Task: estimate the r²SCAN result for CsCl-type RuAl.
Answer: cell volume 26.53 Å³ and number of formula units Z 1

Task: estimate the SevenNet-0 (machine-learned potential) result for Sr2BaAl (P4mm).
Answer: unit cell volume 180.5 Å³ and number of formula units Z 1

Q: What does PBE+U give for BaYFe4O7 (P1)?
A: The cell volume is 187.2 Å³, the number of formula units Z is 1 and the volume per atom is 14.40 Å³.

Q: What does r²SCAN give for Ca4ZrO6 (R-3c)?
A: The cell volume (hexagonal axes, Z = 6) is 906.8 Å³.

Task: estimate the r²SCAN result for PbHgSeTe (P3m1).
Answer: unit cell volume 148.9 Å³ and number of formula units Z 1

Task: estimate the CHGNet 0.3.0 (machine-learned potential) result for Zn2SeTe (P-4m2).
Answer: volume of the conventional unit cell 106.5 Å³ and number of formula units Z 1

Q: What does r²SCAN give for BaSnBiTaO6 (Cm)?
A: The unit-cell volume is 324.3 Å³, the number of atoms in the cell is 20 and the volume per atom is 16.21 Å³.

Q: What does PET-MAD-S 1.6+D3(BJ) (machine-learned potential) give for 4H-GaSe?
A: The unit-cell volume (16 atoms) is 390.3 Å³ and the volume per atom is 24.40 Å³.